{"compound": "LiBa4Ta3O12", "space_group": "P6_3mc, no. 186", "method": "HSE06+D3", "volume of the unit cell [Å³]": 538.8, "number of formula units Z": 2}
{"compound": "ScInS2", "space_group": "R-3m, no. 166", "method": "PET-OMAD-S (machine-learned potential)", "unit-cell volume (hexagonal axes, Z = 3) [Å³]": 258.9}
{"compound": "La6Sn2BiTe3", "space_group": "C2/m, no. 12", "method": "r2SCAN+rVV10", "unit-cell volume [Å³]": 841.4, "number of formula units Z": 2, "volume per atom [Å³]": 35.06}
{"compound": "SnGeSi6", "space_group": "P3m1, no. 156", "method": "GFN1-xTB (tight binding)", "cell volume V [Å³]": 186.4, "number of formula units Z": 1}
{"compound": "ScAlB2N4", "space_group": "P3m1, no. 156", "method": "PBEsol", "unit cell volume [Å³]": 142.6, "number of atoms in the cell": 16, "volume per atom [Å³]": 8.912}
{"compound": "Hf4CN2", "space_group": "P1", "method": "MACE-MPA-0 (machine-learned potential)", "unit cell volume (7 atoms) [Å³]": 95.66, "volume per atom [Å³]": 13.67}
{"compound": "Li4Cd2SnGeO8", "space_group": "Pm, no. 6", "method": "HSEsol", "unit cell volume [Å³]": 190.2, "number of formula units Z": 1}
{"compound": "SrCoGa", "space_group": "P4/nmm, no. 129", "method": "MACE-MPA-0 (machine-learned potential)", "unit-cell volume [Å³]": 143.2, "number of formula units Z": 2}
{"compound": "Mg2ZnN2", "space_group": "I4/mmm", "method": "HSE06", "volume of the unit cell (Z = 2) [Å³]": 119.2}
{"compound": "Li2TlMnBr6", "space_group": "R-3, no. 148", "method": "r2SCAN+U+rVV10", "volume of the unit cell (hexagonal axes, Z = 6) [Å³]": 1677}
{"compound": "GaAlAsSb", "space_group": "Pmc2_1, no. 26", "method": "HSE06", "unit cell volume [Å³]": 207.4, "number of atoms in the cell": 8}
{"compound": "CsAuSb2", "space_group": "C2/m, no. 12", "method": "r2SCAN+rVV10", "unit cell volume [Å³]": 292.3, "number of formula units Z": 2}
{"compound": "Cd4BeSTe4", "space_group": "Cm", "method": "r2SCAN", "volume of the conventional unit cell [Å³]": 612.3, "number of formula units Z": 2}
{"compound": "Ti2WO7", "space_group": "Cmmm, no. 65", "method": "r2SCAN+rVV10", "unit-cell volume [Å³]": 262.6, "number of atoms in the cell": 20, "volume per atom [Å³]": 13.13}
{"compound": "In2AlGaP4", "space_group": "Cm", "method": "rSCAN", "unit cell volume [Å³]": 731.4, "number of formula units Z": 4, "volume per atom [Å³]": 22.86}
{"compound": "Mg2Ni3Sn2", "space_group": "R3m, no. 160", "method": "r2SCAN", "unit cell volume (hexagonal axes) [Å³]": 335.4, "number of atoms in the cell": 21}
{"compound": "Heusler Rh2CuSn", "method": "PBE", "cell volume (16 atoms) [Å³]": 240.0}
{"compound": "CePd2Zn3", "space_group": "P6/mmm, no. 191", "method": "r2SCAN", "remark": "doubtful", "volume of the unit cell [Å³]": 105.8, "number of atoms in the cell": 6, "volume per atom [Å³]": 17.63}
{"compound": "TiTaMo5", "space_group": "Fmm2, no. 42", "method": "EAM (force field)", "unit cell volume [Å³]": 452.2, "number of formula units Z": 4, "volume per atom [Å³]": 16.15}
{"compound": "RuCo", "space_group": "P2/m, no. 10", "method": "MACE-MPA-0 (machine-learned potential)", "unit cell volume [Å³]": 74.99, "number of formula units Z": 3, "volume per atom [Å³]": 12.50}
{"compound": "CsAgSe", "space_group": "P6_3/mmc, no. 194", "method": "r2SCAN+rVV10", "cell volume V [Å³]": 189.4, "number of atoms in the cell": 6}
{"compound": "B3P2As", "space_group": "I-4m2, no. 119", "method": "PBEsol", "volume of the unit cell [Å³]": 146.6, "number of formula units Z": 2}
{"compound": "Nb4W2C3", "space_group": "C2/m, no. 12", "method": "PET-OMAD-S (machine-learned potential)", "unit cell volume [Å³]": 238.8, "number of atoms in the cell": 18}
{"compound": "NbSn2PtSe8", "space_group": "P2/m, no. 10", "method": "rev-vdW-DF2", "unit-cell volume (Z = 1) [Å³]": 293.7, "volume per atom [Å³]": 24.48}